Simulation summary

formula  space group  system  functional  remark  result
Ra3Y4O9  R32, rhombohedral  -  r2SCAN  -  valence-band separation Ev1 − Ev2 0.03 eV
Sr2ScGaSe5  Cmc21, orthorhombic  300 K  r2SCAN+rVV10  -  lattice thermal conductivity along the a axis 3.7 W/(m K); κph ∥ b 1.1 W/(m K); lattice thermal conductivity along [001] 1.5 W/(m K)
Sc3OsO  Cmcm  -  r2SCAN  -  ⟨ε2^inter⟩ (800–2500 nm) 23
C-type Pu2O3  -  -  r2SCAN+U  -  net spin moment 2.00 μB/atom
MgSnAsP  I212121, orthorhombic  600 K  r2SCAN+rVV10  -  lattice thermal conductivity along the a axis 5.5 W/(m K); κph ∥ b 5.7 W/(m K); lattice thermal conductivity along [001] 5.9 W/(m K)
CaMgIn6  P4/mmm, tetragonal  -  r2SCAN  -  unscreened intraband plasma energy 7.50 eV; smallest eigenvalue of the unscreened plasma frequency tensor 7.38 eV; first (lowest) plasmon energy 11.48 eV; −ε1/ε2 at 633 nm 2.1; fraction of incident sunlight absorbed by an opaque specimen 14 %; daylight transmission at 10 nm thickness 20 %
CoFe3N4  P-43m, cubic  -  r2SCAN  -  K0 158 GPa
hexagonal perovskite Ba5Ta4O15  -  -  r2SCAN shifted to the HSE06 gap  -  RI at 589 nm (polarization ⊥ c) 2.14; refractive index nc at 589 nm 2.05
La3Mn2Sn7  Cmmm, orthorhombic  -  r2SCAN  -  Mn-site μ_spin magnitude (incl. SOC) 3.54 μ_B
MgZr3PdPt2In2  Amm2, orthorhombic  -  r2SCAN  -  Fermi-level DOS including spin-orbit effects 0.41 per eV per atom
TaNiPd2  Pmmn, orthorhombic  -  r2SCAN  -  volume-specific absorption cross-section σ_abs/V of a small sphere in H₂O (400–700 nm) 9.0 μm²/μm³; volume-specific absorption cross-section σ_abs/V of a small sphere in H₂O (700–1350 nm) 3.5 μm²/μm³
CsH3Cd2S2O10  C2/m, monoclinic  -  HSE06  -  calculated bandgap energy 4.96 eV
SmRuGe  P4/nmm, tetragonal  -  r2SCAN  -  reflectance (λ = 450 nm) 45 %; reflectance (λ = 550 nm) 46 %; reflectance (λ = 633 nm) 42 %; reflectance (λ = 650 nm) 42 %
Ti3IrSe6  R-3  -  r2SCAN  -  zz component of the Se electric-field-gradient tensor in its principal axis system 16.0 ×10²¹ V/m²; asymmetry parameter of the electric field gradient at Se 0.19
ZnInAsTe  R3m  holes  r2SCAN+SOC  The undoped crystal's own electrons and holes change the coefficient by 10 μV/K or more up to 10¹⁸ per cm³ at 600 K and up to 10¹⁹ at 900 K, and the second set's often at heavier doping and lower temperature too. Those values hang on the gap, and on giving electrons and holes the same relaxation time. r2SCAN usually makes a gap too narrow. HSE06 gives these bands a gap of 0.81 eV  S (600 K, doping 1e+18 cm⁻³) 525 uV/K; S (600 K, doping 1e+19 cm⁻³) 357 uV/K; S (600 K, doping 1e+20 cm⁻³) 176 uV/K; S (600 K, doping 1e+21 cm⁻³) 66 uV/K
DyFeC2  Amm2, orthorhombic  -  r2SCAN  -  total moment (4f moments not included) 0.00 μB per formula unit